Calculated properties

[r²SCAN+rVV10] C5H5ClCuN3O2 [P21/c]: principal EFG component Vzz at the Cu site = -7.36 ×10²¹ V/m², EFG asymmetry (Cu) = 0.83, size of the Cu NMR quadrupolar coupling CQ = 39.1 MHz, highest zero-field quadrupole resonance frequency of the Cu nuclei = 21.7 MHz, principal EFG component Vzz at the Cl site = 5.67 ×10²¹ V/m², EFG asymmetry (Cl) = 0.89
[HSEsol] tetragonal iron trigallide [No. 136]: computed minimum direct band gap = 1.52 eV
[r²SCAN+rVV10] amorphous Ga29Sn28In22Zn21 oxide (remark: a learned potential made the glass): dens. = 6.141 g cm⁻³, modulus of elasticity in tension = 114.649 GPa, average cation CN = 5.094, average nearest-neighbor bond length = 2.029 Å, formation energy per atom (E_form) = -1.802 eV per atom
[r2SCAN] tetragonal AlCrTaO₆ [No. 102]: heat of formation = -2.8 eV per atom
[r²SCAN+U shifted to the HSE06 gap] V4O3F9 [P1]: computed absorption onset energy minus bandgap = 0.52 eV, direct-transition absorption onset at α = 10 × 10⁴ cm⁻¹ = 2.97 eV, α_dir(589 nm) = 0.00 per μm, ideal PCE at 0.5 μm absorber thickness (direct transitions only) = 9.7 %
[r²SCAN + SOC] rhombohedral SrHf₄(PO₄)₆ [No. 148]: magnitude of the valence-band spin splitting = 0.00 meV, k-linear spin-splitting coefficient of the valence band = 0.00 eV Å, SOC-induced conduction-band spin splitting = 0.00 meV, k-linear conduction-band spin-splitting coefficient = 0.00 eV Å
[r2SCAN] cubic CaMgAgIn [No. 216]: Ca 3d projected DOS at the Fermi level (states/eV per Ca atom) = 0.62, Ag 4d projected DOS at the Fermi level (states/eV per Ag atom) = 0.068, In 5s projected DOS at the Fermi level (states/eV per In atom) = 0.025, In 5p projected DOS at the Fermi level (states/eV per In atom) = 0.85
[r²SCAN+U] tetragonal BaYCuCoO₅ [No. 99] (remark: One compound that might be among its lowest competing phases, Cu5Co19O32 (structure by analogy, space group R3m, with 56 atoms in its primitive cell), went uncalculated, so the energy above the hull may be too low): distance to the convex hull = 1 meV/atom